DFT results

With r2SCAN+rVV10, we obtain for C4H5CdClN2O3 [P21/c] a principal component of the electric field gradient at the cadmium site of -3.73 ×10²¹ V/m², an asymmetry parameter of the electric field gradient at Cd of 0.63, a principal component of the electric field gradient at the chlorine site of -5.16 ×10²¹ V/m², an asymmetry parameter of the electric field gradient at Cl of 0.67, an absolute value of the nuclear quadrupole coupling constant of chlorine of 10.2 MHz and a frequency of the uppermost Cl NQR line of 5.46 MHz.